Calculated properties

Compound; Symmetry; Method; Result
thallium fluoroberyllate (Tl2BeF4); Pnma; r2SCAN; "energy above hull 0.0 meV/atom; cohesive energy 4.28 eV/atom; density 7.16 g/cm³; formation energy with spin-orbit coupling -2.582 eV/atom"
C4H16CaCl2N8O4; P2_1/c; r2SCAN+rVV10; "energy above hull 11 meV/atom; cohesive energy 4.29 eV/atom; density 1.67 g/cm³"